DFT results

CrMnPt6 (P4/mmm) / TPSS (remark: doubtful: it includes the strain energy of another functional's geometry) / heat of formation -0.3 eV/atom
C7H11NO4 (P2_1) / r²SCAN+rVV10 / electron occupation of the 2p subshell per carbon atom 2.6 / barycentre of the filled part of the C 2p band referenced to the valence band edge Ev -5.06 eV / electron occupation of the 1s subshell per hydrogen atom 0.6 / barycentre of the filled part of the H 1s band referenced to the valence band edge Ev -5.32 eV / electron occupation of the 2p subshell per oxygen atom 4.7 / barycentre of the filled part of the O 2p band referenced to the valence band edge Ev -3.42 eV
Lu4O12Zr3 (P1) / r²SCAN / elastic stiffness constant C45 -2.4 GPa / elastic stiffness constant C46 3.4 GPa / elastic stiffness constant C56 2.9 GPa
Nb6Mo5Si (Immm) / r²SCAN / calculated E_gap 0.0 eV